Computed values

## Ga2La2Mg3 [C2/m, No. 12]
r2SCAN results
Im ε_inter at ħω = 0.5 eV: 57
Im ε_inter at ħω = 0.75 eV: 41
Im ε_inter at ħω = 1 eV: 32
Im ε_inter at ħω = 1.25 eV: 28
Im ε_inter at ħω = 1.5 eV: 27
Im ε_inter at ħω = 2 eV: 24

## Ag5MgZn4 [P4/mmm, No. 123]
r2SCAN results
Im ε_inter at ħω = 0.5 eV: 53
Im ε_inter at ħω = 0.75 eV: 12
Im ε_inter at ħω = 1 eV: 4.5
Im ε_inter at ħω = 1.25 eV: 2.2
Im ε_inter at ħω = 1.5 eV: 1.3
Im ε_inter at ħω = 2 eV: 5.9

## CuS4Sc6 [Cmcm, No. 63]
r2SCAN results
Im ε_inter at ħω = 3 eV: 5.4
Im ε_inter at ħω = 5 eV: 5.5

## Zr4CO [Pnc2]
r2SCAN results
Im ε_inter at ħω = 0.5 eV: 57
Im ε_inter at ħω = 0.75 eV: 42
Im ε_inter at ħω = 1 eV: 29
Im ε_inter at ħω = 1.25 eV: 24
Im ε_inter at ħω = 1.5 eV: 19
Im ε_inter at ħω = 2 eV: 15

## PdRh5Ta6 [Immm, No. 71]
r2SCAN results
Im ε_inter at ħω = 0.5 eV: 52
Im ε_inter at ħω = 0.75 eV: 30
Im ε_inter at ħω = 1 eV: 25
Im ε_inter at ħω = 1.25 eV: 22
Im ε_inter at ħω = 1.5 eV: 20
Im ε_inter at ħω = 2 eV: 29

## InMg3Ni2 [Fd-3m, No. 227]
r2SCAN results
Im ε_inter at ħω = 0.5 eV: 64
Im ε_inter at ħω = 0.75 eV: 27
Im ε_inter at ħω = 1 eV: 28
Im ε_inter at ħω = 1.25 eV: 31
Im ε_inter at ħω = 1.5 eV: 38
Im ε_inter at ħω = 2 eV: 24

## Y2Cu2Al [P4/mbm]
r2SCAN results
Im ε_inter at ħω = 3 eV: 10
Im ε_inter at ħω = 5 eV: 5.9

## Sr3La3MgTe8 [R-3m]
r2SCAN+rVV10 results
Im ε_inter at ħω = 3 eV: 6.1
Im ε_inter at ħω = 5 eV: 7.3

## CoGa2LaRu [I-4m2, No. 119]
r2SCAN results
Im ε_inter at ħω = 3 eV: 11
Im ε_inter at ħω = 5 eV: 7.8

## Au2CaLa [Amm2, No. 38]
r2SCAN results
Im ε_inter at ħω = 0.5 eV: 69
Im ε_inter at ħω = 0.75 eV: 60
Im ε_inter at ħω = 1 eV: 38
Im ε_inter at ħω = 1.25 eV: 20
Im ε_inter at ħω = 1.5 eV: 14
Im ε_inter at ħω = 2 eV: 7.8

## Au5Sc4Ti [P4/mmm, No. 123]
r2SCAN results
Im ε_inter at ħω = 0.5 eV: 64
Im ε_inter at ħω = 0.75 eV: 25
Im ε_inter at ħω = 1 eV: 14
Im ε_inter at ħω = 1.25 eV: 10
Im ε_inter at ħω = 1.5 eV: 9.0
Im ε_inter at ħω = 2 eV: 6.1

## Au3Nb10RhTa2 [Pmmm, No. 47]
r2SCAN results
Im ε_inter at ħω = 0.5 eV: 130
Im ε_inter at ħω = 0.75 eV: 88
Im ε_inter at ħω = 1 eV: 63
Im ε_inter at ħω = 1.25 eV: 50
Im ε_inter at ħω = 1.5 eV: 42
Im ε_inter at ħω = 2 eV: 32

## AlAu3Y [P21/m, No. 11]
r2SCAN results
Im ε_inter at ħω = 3 eV: 10
Im ε_inter at ħω = 5 eV: 7.2

## RhV4W3 [Pmmm, No. 47]
r2SCAN results
Im ε_inter at ħω = 0.5 eV: 95
Im ε_inter at ħω = 0.75 eV: 72
Im ε_inter at ħω = 1 eV: 67
Im ε_inter at ħω = 1.25 eV: 54
Im ε_inter at ħω = 1.5 eV: 41
Im ε_inter at ħω = 2 eV: 28

## Ga3PdRu2 [Cmmm, No. 65]
r2SCAN results
Im ε_inter at ħω = 3 eV: 13
Im ε_inter at ħω = 5 eV: 6.8

## Ge3HfLa [P63/mmc, No. 194]
r2SCAN results
Im ε_inter at ħω = 0.5 eV: 38
Im ε_inter at ħω = 0.75 eV: 23
Im ε_inter at ħω = 1 eV: 25
Im ε_inter at ħω = 1.25 eV: 37
Im ε_inter at ħω = 1.5 eV: 27
Im ε_inter at ħω = 2 eV: 23